Calculated properties

crystal	space group	system	theory	remark	result
G-type La₂Si₂O₇	-	neutral missing oxygen atom (VO), 4e (0.33, 0.58, 0.57), O-rich environment	r2SCAN meta-GGA	-	formation energy before geometry optimization 6.41 eV; change in total magnetic moment 0.0 Bohr magnetons
3R-MoSe₂	-	neutral missing selenium atom (VSe), 3a position, fractional coordinates 0, 0, 0.25, selenium-rich environment	r2SCAN+rVV10	-	formation energy before geometry optimization 3.25 eV; change in total magnetic moment 0.0 Bohr magnetons
BaCr₂As₂	I4/mmm	neutral missing arsenic atom (VAs), As-rich regime	r2SCAN meta-GGA	-	formation energy before geometry optimization 3.02 eV; change in total magnetic moment 0.0 Bohr magnetons
BaTiSe3	P63/mmc	neutral Ti vacancy, Ti-rich	r2SCAN+rVV10	Another defect let the crystal relax to a form that is 11 meV per atom lower, so the crystal is unstable at 0 K, and these numbers are for the undistorted form	formation energy before geometry optimization 6.39 eV; change in total magnetic moment 0.0 Bohr magnetons
Sr₂CuO₃	Immm	neutral missing oxygen atom (VO), 2d position, fractional coordinates 0.5, 0, 0.5, O-rich chemical potential	r2SCAN meta-GGA	-	formation energy before geometry optimization 3.35 eV; change in total magnetic moment 0.0 Bohr magnetons
Ba₇Ir₆O₁₉	C2/m	neutral missing oxygen atom (VO), 4i site at (0.2, 0, 0.11), O-rich conditions	r2SCAN meta-GGA	-	formation energy before geometry optimization 3.26 eV; change in total magnetic moment 0.0 Bohr magnetons
Mg₂Ga	P6̄2c	neutral missing gallium atom (VGa), 2b lattice site, (x, y, z) = (0, 0, 0.25), Ga-rich chemical potential limit	r2SCAN meta-GGA	-	formation energy before geometry optimization 1.18 eV
CuO	P42/mmc	neutral Cu vacancy, Cu-rich	r2SCAN meta-GGA	-	formation energy before geometry optimization 2.77 eV; change in total magnetic moment 1 Bohr magnetons